crystal	space group	measured	functional	result
BiCa3P	Pmmn	-	r2SCAN+rVV10	energy above the convex hull 16 meV atom⁻¹; E_coh per atom 3.75 eV per atom; mass per unit volume 4.09 g/cm³; spin-orbit-corrected formation energy per atom -1.197 eV per atom
BiCaBaSbO6	P222	-	r2SCAN	energy above the convex hull 66 meV atom⁻¹; E_coh per atom 4.80 eV per atom; mass per unit volume 6.75 g/cm³; spin-orbit-corrected formation energy per atom -2.150 eV per atom
NiK2Cl6	Fm-3m	-	r2SCAN+U+rVV10	energy above the convex hull 72 meV atom⁻¹; mass per unit volume 2.75 g/cm³
GaRbO2	I-42d	-	r2SCAN	energy above the convex hull 0.0 meV atom⁻¹; E_coh per atom 4.33 eV per atom; mass per unit volume 4.79 g/cm³
C4H14Cl4HgN2	P21/c	-	r2SCAN+rVV10	energy above the convex hull 45 meV atom⁻¹; E_coh per atom 3.64 eV per atom; mass per unit volume 2.68 g/cm³; spin-orbit-corrected formation energy per atom -0.472 eV per atom
Cu2RbIBr2	P21/m	-	r2SCAN+rVV10	energy above the convex hull 0.0 meV atom⁻¹; E_coh per atom 3.10 eV per atom; mass per unit volume 4.88 g/cm³; spin-orbit-corrected formation energy per atom -0.842 eV per atom
CaHAsO4·H2O	Pbcn	density 2.967 g/cm³ (haidingerite, 298 K)	r2SCAN+rVV10	energy above the convex hull 5 meV atom⁻¹; E_coh per atom 4.41 eV per atom; mass per unit volume 3.08 g/cm³
SnGeTe3	P21/c	-	r2SCAN+rVV10	energy above the convex hull 47 meV atom⁻¹; E_coh per atom 3.12 eV per atom; mass per unit volume 5.70 g/cm³; spin-orbit-corrected formation energy per atom -0.107 eV per atom
PuCsO4	P21/c	-	r2SCAN+U	energy above the convex hull 0.0 meV atom⁻¹; mass per unit volume 6.61 g/cm³
Ir2NaRb3O8	C2/m	-	r2SCAN	energy above the convex hull 115 meV atom⁻¹; E_coh per atom 4.04 eV per atom; mass per unit volume 5.16 g/cm³; spin-orbit-corrected formation energy per atom -1.176 eV per atom
Pu2CrBa3O9	P-3m1	-	r2SCAN	energy above the convex hull 27 meV atom⁻¹; E_coh per atom 5.88 eV per atom; mass per unit volume 8.03 g/cm³; spin-orbit-corrected formation energy per atom -3.142 eV per atom
AcLuS3	Cmcm	-	r2SCAN	energy above the convex hull 16 meV atom⁻¹; E_coh per atom 5.81 eV per atom; mass per unit volume 6.67 g/cm³; spin-orbit-corrected formation energy per atom -2.460 eV per atom
clinopyroxene zinc metasilicate	-	ZnSiO3 (ilmenite, R-3): density 5.253 g/cm³ (X-ray density, powder X-ray diffraction)	r2SCAN	energy above the convex hull 28 meV atom⁻¹; E_coh per atom 5.40 eV per atom; mass per unit volume 4.24 g/cm³
CoAc2RbO5	P4/mbm	-	r2SCAN+U	energy above the convex hull 25 meV atom⁻¹; mass per unit volume 7.56 g/cm³; spin-orbit-corrected formation energy per atom -2.652 eV per atom
C12H8CdN10S2	Aea2	-	r2SCAN+rVV10	energy above the convex hull 256 meV atom⁻¹; E_coh per atom 4.98 eV per atom; mass per unit volume 1.92 g/cm³
AuK4Br2Cl	P2/m	-	r2SCAN+rVV10	energy above the convex hull 43 meV atom⁻¹; E_coh per atom 3.06 eV per atom; mass per unit volume 3.35 g/cm³; spin-orbit-corrected formation energy per atom -1.568 eV per atom